Simulation summary

AlHfScZr (Pmmm) by r2SCAN → cell volume V (4 atoms) 82.76 Å³
SiVZr (P4/nmm) by PBEsol → unit cell volume 95.58 Å³, number of atoms in the cell 6
CaAl2O4 (P21/m) by r2SCAN → volume of the unit cell 144.8 Å³, number of formula units Z 2
BiCaPd (Pnma) by PBE → conventional cell volume (Z = 4) 297.4 Å³, volume per atom 24.78 Å³
AgIn₅S₇Se (R3m) by HSE06 → unit-cell volume (hexagonal axes) 982.9 Å³, number of formula units Z 3
Ge₂SiZr (P4̄m2) by PBEsol → unit-cell volume (Z = 1) 97.50 Å³
Al₂Co₃Mo (P4/mmm) by r2SCAN → unit cell volume (6 atoms) 70.19 Å³, volume per atom 11.70 Å³
CdMgO₇Zn₅ (Cm) by PBEsol → cell volume (28 atoms) 344.5 Å³, volume per atom 12.30 Å³
Ga₃In₃P₄Sb₂ (Cm) by PET-MAD-S 1.6+D3(BJ) (machine-learned potential) → unit cell volume (Z = 2) 605.8 Å³
La₃Os₂Ru₆Y (R3̄m) by r2SCAN → volume of the unit cell (hexagonal axes, Z = 6) 1349 Å³
Au2TeS (Cmc21) by PET-MAD-S 1.6 (machine-learned potential) → unit cell volume 407.5 Å³, number of formula units Z 4
HgPb₂Se₄Sn (R3̄m) by PBEsol → volume of the unit cell (hexagonal axes) 633.7 Å³, number of atoms in the cell 24